CrPt2 (Cmcm) | SevenNet-0 (machine-learned potential) | cell volume V: 174.9 Å³ | number of atoms in the cell: 12